crystal & symmetry & theory & real relative permittivity (n² − k²) at 633 nm & imaginary part of the dielectric constant at a wavelength of 633 nm \\
\hline
tetragonal intermetallic Sc$_{2}$RuAg$_{2}$ & I4/mmm & r²SCAN & 0.87 & 16 \\
Er3NiAl3Ge2 & P-62m & r²SCAN & 4.5 & 19 \\
orthorhombic intermetallic Ca$_{3}$Zn$_{9}$Ga$_{2}$ & Immm & r²SCAN & -13 & 23 \\
monoclinic Sc$_{6}$As$_{2}$PSe$_{3}$ & C2/m & r²SCAN & 5.7 & 5.2 \\